Computed values

tetragonal Ca₂Au₇Ge (space group #115) was studied in r2SCAN meta-GGA, where its electric field gradient (EFG) Vzz at calcium nuclei equals 2.73 ×10²¹ V/m², its Ca quadrupolar asymmetry parameter ηQ equals 0.12, its magnitude of CQ(Ca) equals 2.69 MHz, its highest ν_NQR(Ca) equals 0.576 MHz, its electric field gradient (EFG) Vzz at germanium nuclei equals -5.68 ×10²¹ V/m² and its Ge quadrupolar asymmetry parameter ηQ equals 0.00.

tetragonal Li₂Mg₂Rh₂InGa (space group #115) was studied in r2SCAN meta-GGA, where its electric field gradient (EFG) Vzz at lithium nuclei equals -0.03 ×10²¹ V/m², its electric field gradient (EFG) Vzz at indium nuclei equals -1.42 ×10²¹ V/m², its In quadrupolar asymmetry parameter ηQ equals 0.00, its magnitude of CQ(In) equals 26.6 MHz, its highest ν_NQR(In) equals 4.43 MHz and its electric field gradient (EFG) Vzz at gallium nuclei equals 0.87 ×10²¹ V/m².

orthorhombic RbAgPaTe₃ (space group #63) was studied in r2SCAN+rVV10, where its electric field gradient (EFG) Vzz at rubidium nuclei equals 0.55 ×10²¹ V/m², its Rb quadrupolar asymmetry parameter ηQ equals 0.51, its magnitude of CQ(Rb) equals 1.77 MHz, its highest ν_NQR(Rb) equals 0.920 MHz, its electric field gradient (EFG) Vzz at silver nuclei equals -1.63 ×10²¹ V/m² and its Ag quadrupolar asymmetry parameter ηQ equals 0.32.

tetragonal TiNi₅Ge (space group #123) was studied in r2SCAN meta-GGA, where its electric field gradient (EFG) Vzz at titanium nuclei equals 0.25 ×10²¹ V/m², its Ti quadrupolar asymmetry parameter ηQ equals 0.00, its magnitude of CQ(Ti) equals 1.48 MHz, its highest ν_NQR(Ti) equals 0.318 MHz, its electric field gradient (EFG) Vzz at germanium nuclei equals 1.81 ×10²¹ V/m² and its Ge quadrupolar asymmetry parameter ηQ equals 0.00.

triclinic C₁₉H₂₀Ru (space group #2) was studied in r2SCAN+rVV10, where its electric field gradient (EFG) Vzz at ruthenium nuclei equals -8.20 ×10²¹ V/m², its Ru quadrupolar asymmetry parameter ηQ equals 0.36, its magnitude of CQ(Ru) equals 91.2 MHz and its highest ν_NQR(Ru) equals 26.7 MHz.

tetragonal BaSc₂Sb₂O (space group #123) was studied in r2SCAN+rVV10, where its electric field gradient (EFG) Vzz at oxygen nuclei equals -1.69 ×10²¹ V/m², its O quadrupolar asymmetry parameter ηQ equals 0.00, its magnitude of CQ(O) equals 1.05 MHz and its highest ν_NQR(O) equals 0.314 MHz.

Within r2SCAN meta-GGA, VNi2Ir2 (space group C2/m) is found to have an electric field gradient (EFG) Vzz at vanadium nuclei of 2.80 ×10²¹ V/m², a V quadrupolar asymmetry parameter ηQ of 0.14, a magnitude of CQ(V) of 3.53 MHz, a highest ν_NQR(V) of 0.754 MHz, an electric field gradient (EFG) Vzz at nickel nuclei of 0.99 ×10²¹ V/m² and a Ni quadrupolar asymmetry parameter ηQ of 0.33.

monoclinic Rb₂MnMoN₄ (space group #5) was studied in r2SCAN meta-GGA, where its electric field gradient (EFG) Vzz at molybdenum nuclei equals -1.51 ×10²¹ V/m², its Mo quadrupolar asymmetry parameter ηQ equals 0.87, its magnitude of CQ(Mo) equals 0.801 MHz and its highest ν_NQR(Mo) equals 0.217 MHz.

NbAg2Au8 (space group C2/m) was studied in r2SCAN meta-GGA, where its electric field gradient (EFG) Vzz at niobium nuclei equals 2.28 ×10²¹ V/m², its Nb quadrupolar asymmetry parameter ηQ equals 0.44, its magnitude of CQ(Nb) equals 17.6 MHz, its highest ν_NQR(Nb) equals 2.89 MHz and its electric field gradient (EFG) Vzz at silver nuclei equals -1.11 ×10²¹ V/m².

Ni6Ge2Sb (space group P-62m) was studied in r2SCAN meta-GGA, where its electric field gradient (EFG) Vzz at germanium nuclei equals 13.3 ×10²¹ V/m², its Ge quadrupolar asymmetry parameter ηQ equals 0.00, its magnitude of CQ(Ge) equals 63.2 MHz, its highest ν_NQR(Ge) equals 10.5 MHz, its electric field gradient (EFG) Vzz at antimony nuclei equals 17.1 ×10²¹ V/m² and its Sb quadrupolar asymmetry parameter ηQ equals 0.00.

Within r2SCAN+rVV10, yellow TlI is found to have an electric field gradient (EFG) Vzz at thallium nuclei of 2.38 ×10²¹ V/m², a Tl quadrupolar asymmetry parameter ηQ of 0.67, an electric field gradient (EFG) Vzz at iodine nuclei of 2.06 ×10²¹ V/m², an I quadrupolar asymmetry parameter ηQ of 0.24, a magnitude of CQ(I) of 34.3 MHz and a highest ν_NQR(I) of 10.2 MHz.

Within r2SCAN meta-GGA, tetragonal Ni₂RuInC (space group #123) is found to have an electric field gradient (EFG) Vzz at carbon nuclei of -1.16 ×10²¹ V/m² and a C quadrupolar asymmetry parameter ηQ of 0.00.

Within r2SCAN+rVV10, monoclinic BaPb₂CdBr₈ (space group #10) is found to have an electric field gradient (EFG) Vzz at cadmium nuclei of 3.25 ×10²¹ V/m² and a Cd quadrupolar asymmetry parameter ηQ of 0.14.

tetragonal Y₂Ni₄ZnSn₃ (space group #115) was studied in r2SCAN meta-GGA, where its electric field gradient (EFG) Vzz at yttrium nuclei equals 1.70 ×10²¹ V/m², its Y quadrupolar asymmetry parameter ηQ equals 0.44, its electric field gradient (EFG) Vzz at zinc nuclei equals -0.20 ×10²¹ V/m², its Zn quadrupolar asymmetry parameter ηQ equals 0.00, its magnitude of CQ(Zn) equals 0.594 MHz and its highest ν_NQR(Zn) equals 0.178 MHz.

Within r2SCAN meta-GGA, ScNi2B (space group P6222) is found to have an electric field gradient (EFG) Vzz at scandium nuclei of -1.79 ×10²¹ V/m², a Sc quadrupolar asymmetry parameter ηQ of 0.72, a magnitude of CQ(Sc) of 9.53 MHz, a highest ν_NQR(Sc) of 1.93 MHz, an electric field gradient (EFG) Vzz at nickel nuclei of 1.08 ×10²¹ V/m² and a Ni quadrupolar asymmetry parameter ηQ of 0.88.

tetragonal CaZn₂AlSi (space group #119) was studied in r2SCAN meta-GGA, where its electric field gradient (EFG) Vzz at calcium nuclei equals 1.47 ×10²¹ V/m², its Ca quadrupolar asymmetry parameter ηQ equals 0.00, its magnitude of CQ(Ca) equals 1.45 MHz, its highest ν_NQR(Ca) equals 0.311 MHz, its electric field gradient (EFG) Vzz at zinc nuclei equals -4.22 ×10²¹ V/m² and its Zn quadrupolar asymmetry parameter ηQ equals 0.52.

monoclinic Tl₃Cu₂CrF₉ (space group #12) was studied in r2SCAN+U, where its electric field gradient (EFG) Vzz at copper nuclei equals -10.5 ×10²¹ V/m², its Cu quadrupolar asymmetry parameter ηQ equals 0.01, its magnitude of CQ(Cu) equals 55.7 MHz, its highest ν_NQR(Cu) equals 27.8 MHz, its electric field gradient (EFG) Vzz at chromium nuclei equals -2.20 ×10²¹ V/m² and its Cr quadrupolar asymmetry parameter ηQ equals 0.03.

monoclinic Na₄CdH₆ (space group #9) was studied in r2SCAN meta-GGA, where its electric field gradient (EFG) Vzz at cadmium nuclei equals -4.40 ×10²¹ V/m² and its Cd quadrupolar asymmetry parameter ηQ equals 0.98.

Within r2SCAN meta-GGA, tetragonal CaScPt₂Zn (space group #119) is found to have an electric field gradient (EFG) Vzz at calcium nuclei of 2.95 ×10²¹ V/m², a Ca quadrupolar asymmetry parameter ηQ of 0.00, a magnitude of CQ(Ca) of 2.91 MHz, a highest ν_NQR(Ca) of 0.623 MHz, an electric field gradient (EFG) Vzz at scandium nuclei of 1.23 ×10²¹ V/m² and a Sc quadrupolar asymmetry parameter ηQ of 0.00.

Within r2SCAN meta-GGA, rhombohedral Y₂Zn₂Se (space group #166) is found to have an electric field gradient (EFG) Vzz at selenium nuclei of -2.30 ×10²¹ V/m² and a Se quadrupolar asymmetry parameter ηQ of 0.00.

orthorhombic Sr₂BiSbSe₅ (space group #36) was studied in r2SCAN+rVV10, where its electric field gradient (EFG) Vzz at bismuth nuclei equals -10.6 ×10²¹ V/m², its Bi quadrupolar asymmetry parameter ηQ equals 0.01, its magnitude of CQ(Bi) equals 108 MHz, its highest ν_NQR(Bi) equals 18.0 MHz, its electric field gradient (EFG) Vzz at antimony nuclei equals -7.59 ×10²¹ V/m² and its Sb quadrupolar asymmetry parameter ηQ equals 0.14.

tetragonal Sc₅Mg₂Ni₂Au (space group #127) was studied in r2SCAN meta-GGA, where its electric field gradient (EFG) Vzz at magnesium nuclei equals 0.57 ×10²¹ V/m², its Mg quadrupolar asymmetry parameter ηQ equals 0.78, its magnitude of CQ(Mg) equals 2.76 MHz, its highest ν_NQR(Mg) equals 0.757 MHz, its electric field gradient (EFG) Vzz at nickel nuclei equals 5.39 ×10²¹ V/m² and its Ni quadrupolar asymmetry parameter ηQ equals 0.93.

orthorhombic NbGaSi (space group #63) was studied in r2SCAN meta-GGA, where its electric field gradient (EFG) Vzz at niobium nuclei equals -3.11 ×10²¹ V/m², its Nb quadrupolar asymmetry parameter ηQ equals 0.26, its magnitude of CQ(Nb) equals 24.1 MHz, its highest ν_NQR(Nb) equals 3.99 MHz, its electric field gradient (EFG) Vzz at gallium nuclei equals -2.32 ×10²¹ V/m² and its Ga quadrupolar asymmetry parameter ηQ equals 0.61.

monoclinic Ag₂Au₅Zn₃ (space group #15) was studied in r2SCAN meta-GGA, where its electric field gradient (EFG) Vzz at silver nuclei equals -3.12 ×10²¹ V/m² and its Ag quadrupolar asymmetry parameter ηQ equals 0.88.